Simulation summary

A native P interstitial (P_i) in In3AlP4 [P-43m, #215] (at the defect's most favorable μ limit) was studied in r2SCAN with HSE06 band edges, where its formation energy at the VBM for charge state +5 equals 2.62 eV, its formation energy at the VBM for charge state +4 equals 2.44 eV, its formation energy at the VBM for charge state +3 equals 1.68 eV, its formation energy at the VBM for charge state +2 equals 2.03 eV, its formation energy at the VBM for charge state +1 equals 1.84 eV and its formation energy at the VBM for charge state 0 equals 2.93 eV.
Cl on the O site (ClO) in KZn2(BO3)Cl2 [R32, #155] (at the defect's most favorable μ limit) was studied in r2SCAN with HSE06 band edges, where its formation energy at the VBM for charge state +1 equals -1.17 eV, its formation energy at the VBM for charge state 0 equals 3.20 eV and its formation energy at the VBM for charge state -1 equals 6.46 eV.
Within r2SCAN with HSE06 band edges, F at the O position (FO) in SrCu2O4 [I4_1/a, #88] (at the chemical potentials of the host's decomposition phases) is found to have a formation energy at the VBM for charge state +1 of -0.38 eV, a formation energy at the VBM for charge state 0 of 1.17 eV and a formation energy at the VBM for charge state -1 of 4.02 eV.
Within r2SCAN+rVV10 with HSE06 band edges, Cr at the W position (CrW) in 2H-tungsten diselenide (at the defect's most favorable μ limit) is found to have a formation energy at the VBM for charge state 0 of 0.87 eV, a formation energy at the VBM for charge state -1 of 1.88 eV and a formation energy at the VBM for charge state -2 of 3.51 eV.
Sb at the Se position (SbSe) in GeAsSe [C2/m, #12] (at the defect's most favorable μ limit) was studied in r2SCAN+rVV10 with HSE06 band edges, where its formation energy at the VBM for charge state +1 equals 0.32 eV, its formation energy at the VBM for charge state 0 equals 0.83 eV and its formation energy at the VBM for charge state -1 equals 2.26 eV.
Within r2SCAN+rVV10 with HSE06 band edges, N on Se's site in MgCd4Se5 [I-4] (site 8g at 0.1 0.8 0.76, in the growth that favours it most) is found to have a formation energy at the VBM for charge state +2 of 3.35 eV, a formation energy at the VBM for charge state +1 of 3.35 eV, a formation energy at the VBM for charge state 0 of 3.37 eV and a formation energy at the VBM for charge state -1 of 3.71 eV.
Li at the Sr position (LiSr) in strontianite (strontium carbonate) [Pnma, #62] (at the defect's most favorable μ limit) was studied in r2SCAN with HSE06 band edges (remark: further charges may be stable), where its formation energy at the VBM for charge state 0 equals 1.54 eV and its formation energy at the VBM for charge state -1 equals 3.39 eV.
C on As's site in Ga4As3P [P-43m] (in the growth that favours it most) was studied in r2SCAN with HSE06 band edges, where its formation energy at the VBM for charge state 0 equals 2.10 eV and its formation energy at the VBM for charge state -1 equals 2.14 eV.
Mo vacancy in MoSeS [P-6m2] (site 1d at 1/3 2/3 0.5, in the growth that favours it most) was studied in r2SCAN+rVV10 with HSE06 band edges, where its formation energy at the VBM for charge state +2 equals 3.87 eV, its formation energy at the VBM for charge state +1 equals 3.29 eV, its formation energy at the VBM for charge state 0 equals 3.58 eV, its formation energy at the VBM for charge state -1 equals 4.37 eV and its formation energy at the VBM for charge state -2 equals 5.53 eV.
Co on Ta's site in HoTaO4 [C2/c] (in the growth that favours it most) was studied in r2SCAN with HSE06 band edges, where its formation energy at the VBM for charge state +3 equals -0.13 eV, its formation energy at the VBM for charge state +1 equals 1.62 eV, its formation energy at the VBM for charge state 0 equals 2.60 eV, its formation energy at the VBM for charge state -1 equals 3.96 eV and its formation energy at the VBM for charge state -2 equals 6.37 eV.
Mg at the Sc position (MgSc) in Sc4In2O9 [P-3c1, #165] (4d site at (1/3, 2/3, 0.31), at the chemical potential limit minimizing the defect formation energy) was studied in r2SCAN with HSE06 band edges (remark: further charges may be stable), where its formation energy at the VBM for charge state +1 equals 2.53 eV, its formation energy at the VBM for charge state 0 equals 1.70 eV and its formation energy at the VBM for charge state -1 equals 2.63 eV.
A native O interstitial (O_i) in LuBi3O6 [R-3, #148] (at the defect's most favorable μ limit) was studied in r2SCAN with HSE06 band edges (remark: further charges may be stable), where its formation energy at the VBM for charge state 0 equals 1.08 eV and its formation energy at the VBM for charge state -2 equals 3.42 eV.